- tetragonal Ir9 Pt1 V2 in P4/mmm: r2SCAN states at Fermi level with spin-orbit coupling 0.79 per eV per atom, cohesive energy with spin-orbit coupling 6.33 eV/atom
- cubic LaRh2(111) grown on cubic InSb(111)A: r²SCAN+rVV10 shortest distance across 2.61 Å, interface dipole -1.23 eV
- Sr7MgTa16O48 in Cm, (010) surface: r2SCAN surface energy 1.3 J/m²
- rhombohedral Fe1 Mn1 in R-3m: r2SCAN largest atomic moment 3.81 μB, magnetisation 1.97 T, size of the spin polarisation at Fermi level 54 %, lead of parallel spins over the best other order -35 meV per magnetic atom
- D023-ZrGa3: r2SCAN resistivity at 300 K 13 μΩ cm
- tetragonal Ba1 Cu1 In6 in P4/mmm: r2SCAN resistivity times mean free path along worst axis 32.3 ×10⁻¹⁶ Ω m²
- tetragonal Ge2 Mn2 Zr1 in I4/mmm: r2SCAN permittivity at 633 nm (ε1) 2.4, permittivity at 633 nm (ε2) 19
- trigonal Br8 Cs3 Cu2 Li1 in P-3m1: r²SCAN+rVV10 formation energy -1.3 eV per atom
- orthorhombic ordered Ba0.75Ca0.25Se in Cmmm, p-type conduction: r²SCAN + SOC highest power factor over relaxation time (300 K) 12 ×10¹⁰ W/(m K² s), highest power factor over relaxation time (600 K) 33 ×10¹⁰ W/(m K² s), highest power factor over relaxation time (900 K) 51 ×10¹⁰ W/(m K² s)
- TiAl3-type Pd3In, calculated at 300 K: r2SCAN frequency below which heat is carried in 100 nm grains (50%) 99 cm-1, frequency below which heat is carried in 100 nm grains (90%) 151 cm-1
- LaNiPt2Al4 in R-3m: r2SCAN resistivity times mean free path along worst axis 21.6 ×10⁻¹⁶ Ω m²
- rhombohedral Cr8 Cu1 Gd1 S16 Zn2 in R3m: r2SCAN theoretical band gap 1.3 eV
- AuAlSe2 in P42/m, electrons: r²SCAN + SOC Seebeck coefficient at 300 K (doping 1e+18 per cm³) -566 μV/K, Seebeck coefficient at 300 K (doping 1e+19 per cm³) -370 μV/K, Seebeck coefficient at 300 K (doping 1e+20 per cm³) -187 μV/K, Seebeck coefficient at 300 K (doping 1e+21 per cm³) -62 μV/K
- monoclinic cadmium tetraphosphide (CdP4) in P2_1/c, Ge substitutional on P (GeP), 4e position (0.4, 0.6, 0.1), grown under conditions most conducive to this defect: r²SCAN with HSE06 band edges formation energy with Fermi level at valence band top (charge 0) 0.65 eV, formation energy with Fermi level at valence band top (charge -1) 0.66 eV
- monoclinic Hf1 S3 Se1 Zr1 in Pm, uniaxial [001] strain of +1%: rVV10 (remark: without LO-TO splitting) highest zone-center phonon frequency 303 cm⁻¹
- orthorhombic Ge1 Ir1 in Pnma: PBEsol + SOC superconducting temperature at other mu star (0.10) 4.5 K, superconducting temperature at other mu star (0.16) 2.6 K
- rhombohedral Al5 As3 Ga2 P4 in R3m, with the lattice vectors of In2Al5P4As3: r2SCAN theoretical band gap 1.6 eV
- MgVIr2 in P4/mmm: r²SCAN + SOC spin magnetisation 0.12 T
- tetragonal Be2 Ho2 O7 Si1 in P-42_1m: r2SCAN elastic constant (C11) 329 GPa, elastic constant (C12) 129 GPa, elastic constant (C13) 95.3 GPa, elastic constant (C33) 308 GPa, elastic constant (C44) 85.0 GPa, elastic constant (C66) 116 GPa
- AgCu2NbSe4 in P-42m, electrons: HSE06 + SOC Seebeck coefficient at 600 K (doping 1e+18 per cm³) -624 μV/K, Seebeck coefficient at 600 K (doping 1e+19 per cm³) -427 μV/K, Seebeck coefficient at 600 K (doping 1e+20 per cm³) -243 μV/K, Seebeck coefficient at 600 K (doping 1e+21 per cm³) -110 μV/K
- tetragonal Ni1 Pt1 Si4 in P4/mmm: MACE-MPA-0 (machine-learned potential) shear modulus (Hill average) 26.13 GPa, Young's modulus (Hill average) 73.93 GPa, energy of mixing from NiSi2 and PtSi2 in the Fm-3m structure 14.79 meV/atom, Poisson's ratio (Hill average) 0.414, longitudinal speed of sound in a polycrystal 5.144 km/s, transverse speed of sound in a polycrystal 1.965 km/s
- RbIrSe2 in R-3m, on the lattice of KIrSe2: RS-DDH theoretical band gap 1.7 eV
- hexagonal Eu2 Ge1 Si1 Zn2 in P-6m2, superlattice period 1 + 1: PBEsol density 7.040 g/cm³, mean distance to the nearest neighbour 2.685 Å, lattice constant a 4.231 Å, lattice constant c 8.147 Å, mean distance from Si to its 3 nearest neighbours 2.443 Å, mean distance from Ge to its 3 nearest neighbours 2.443 Å
- triclinic F6 Mg1 Ta1 in P-1: r²SCAN shifted to the HSE06 gap theoretical onset above band gap 0.08 eV, onset of direct absorption at 10 per μm 8.68 eV, direct absorption at 589 nm 0.00 per μm, efficiency of an ideal solar cell 0.5 μm thick by direct absorption 3.0 %